Calculated properties

r2SCAN+U gives triclinic WNiHg₂O₆ [P1̄] a mass density of 8.38 g/cc and a formation energy with respect to competing phases of 140 meV atom⁻¹.

r2SCAN+rVV10 gives cubic Cs₂LiIrC₆N₆ [Fm3̄m] a mass density of 3.43 g/cc and an atomisation energy per atom of 5.69 eV per atom.

r²SCAN predicts that FrAuO2 [Cmcm] has a mass density of 7.23 g/cc and a formation energy with respect to competing phases of -126 meV atom⁻¹.

Measurements on RhAs (Pnma) find a density of 9.72 g/cm³ (cherepanovite, natural mineral with minor Ru, Pt, Ni, calculated from X-ray cell). r²SCAN gives RhAs [Pnma] a mass density of 9.46 g/cc, a formation energy with respect to competing phases of 23 meV atom⁻¹, an atomisation energy per atom of 4.68 eV per atom and a density of states at the Fermi level of 0.43 per eV per atom.

GGA-PBEsol predicts that cubic W₂KO₆ [Fm3̄m] has a mass density of 7.28 g/cc and a density of states at the Fermi level of 0.15 per eV per atom.

optB86b-vdW predicts that monoclinic ordered Sn₀.₅Ge₀.₅F₂ [P2₁] has a mass density of 4.42 g/cc and a formation energy with respect to competing phases of 1 meV atom⁻¹.

r2SCAN+U predicts that cubic TiCr₂O₄ [Fd3̄m] has a mass density of 4.64 g/cc and a formation energy with respect to competing phases of 139 meV atom⁻¹.

r2SCAN+rVV10 gives orthorhombic NbNS [Pmmn] a mass density of 4.45 g/cc and an atomisation energy per atom of 5.94 eV per atom.

r2SCAN+rVV10 predicts that tetragonal WZnS₄ [I4̄] has a mass density of 4.38 g/cc, a formation energy with respect to competing phases of 247 meV atom⁻¹ and an atomisation energy per atom of 4.27 eV per atom.

r2SCAN+rVV10 predicts that tetragonal PdCs₂I₂Br₄ [I4/mmm] has a mass density of 4.99 g/cc, a formation energy with respect to competing phases of 11 meV atom⁻¹ and an atomisation energy per atom of 2.76 eV per atom.

r2SCAN+U predicts that monoclinic Cr₂O₅P [C2/c] has a mass density of 3.99 g/cc and a formation energy with respect to competing phases of 38 meV atom⁻¹.

r2SCAN+rVV10 predicts that monoclinic SrTeI [P2₁/c] has a mass density of 5.30 g/cc, a formation energy with respect to competing phases of 16 meV atom⁻¹ and an atomisation energy per atom of 3.60 eV per atom.

GGA-PBE predicts that orthorhombic ScLu₂O₄Br [Cmcm] has a mass density of 7.11 g/cc, a formation energy with respect to competing phases of 22 meV atom⁻¹ and an atomisation energy per atom of 6.55 eV per atom.

r²SCAN gives tetragonal RuMnSr₂O₆ [I4/m] a mass density of 5.99 g/cc, a formation energy with respect to competing phases of 11 meV atom⁻¹, an atomisation energy per atom of 5.35 eV per atom and a density of states at the Fermi level of 0.08 per eV per atom.

In the lab, Bi2O3 (P21/c) shows a cohesive energy of 1735.6 kJ/mol (298 K, enthalpy of atomisation at 298.15 K). In the lab, Bi2O3 (monoclinic, P21/c) shows a density of 9200 kg/m³. r2SCAN+rVV10 gives HP-Bi₂O₃ a mass density of 9.99 g/cc, a formation energy with respect to competing phases of 27 meV atom⁻¹ and an atomisation energy per atom of 4.05 eV per atom.

r²SCAN gives ZnIn2SnN4 [Pm] a mass density of 6.69 g/cc, a formation energy with respect to competing phases of 38 meV atom⁻¹ and an atomisation energy per atom of 3.63 eV per atom.

r²SCAN gives triclinic La₂O₂NF [P1̄] a mass density of 5.64 g/cc and an atomisation energy per atom of 6.39 eV per atom.

GGA-PBE gives orthorhombic Ga₃Pt₄Pd [Pbam] a mass density of 14.92 g/cc, an atomisation energy per atom of 4.79 eV per atom and a density of states at the Fermi level of 0.39 per eV per atom.

r2SCAN+rVV10 predicts that NaSrPO4 [Pnma] has a mass density of 3.42 g/cc, a formation energy with respect to competing phases of 22 meV atom⁻¹ and an atomisation energy per atom of 5.47 eV per atom.

r2SCAN+U gives orthorhombic MoFeO₄Br [Imm2] a mass density of 3.75 g/cc and a formation energy with respect to competing phases of 10 meV atom⁻¹.

r2SCAN+rVV10 predicts that triclinic NbUO₄Cl₂ [P1̄] has a mass density of 4.99 g/cc, a formation energy with respect to competing phases of 44 meV atom⁻¹ and an atomisation energy per atom of 6.12 eV per atom.

r²SCAN predicts that Li2PtP [F-43m] has a mass density of 8.03 g/cc, an atomisation energy per atom of 3.78 eV per atom and a density of states at the Fermi level of 0.295 per eV per atom.

r²SCAN predicts that tetragonal InTm₂ [I4/mmm] has a mass density of 9.24 g/cc, a formation energy with respect to competing phases of 60 meV atom⁻¹ and a density of states at the Fermi level of 0.84 per eV per atom.

Experimentally, SrGeO3 (triclinic, P-1) has a density of 4.47 g/cm³ (direct density measurement). r²SCAN predicts that orthorhombic SrGeO₃ [P2₁2₁2₁] has a mass density of 4.61 g/cc, a formation energy with respect to competing phases of 38 meV atom⁻¹ and an atomisation energy per atom of 5.32 eV per atom.